NiSc4N3 (P4/mmm) by r2SCAN => phonon-limited resistivity at 300 K along the best direction 11.71 μΩ cm
Cs-K-Li-Bi compound CsKLiBi (R3m) by r2SCAN+rVV10 => electron density of states mass 0.12 m_e, effective density of conduction states at 300 K 1.1e+18 per cm³, distance to the next conduction band 2.88 eV, hole mass 1.4 m_e, hole density of states mass 4.7 m_e, effective density of valence states at 300 K 2.5e+20 per cm³
Pr-Ag-Sn compound Pr5AgSn3 (P6_3/mcm) by r2SCAN+rVV10 => bulk modulus 60 GPa
In-Sn compound InSn (Pmmn) by HSE06 => calculated band gap 0.0 eV [measured: InSn (phase not stated): band gap 0 eV (a metal, no gap)]